Computed values

Within r2SCAN0, 6H-B phase of Ba₃NiSb₂O₉ is found to have a Ni spin moment of 1.74 Bohr magnetons. Within vdW-DF2, CdI2-type nickel ditelluride is found to have a Ni spin moment of 0.00 Bohr magnetons.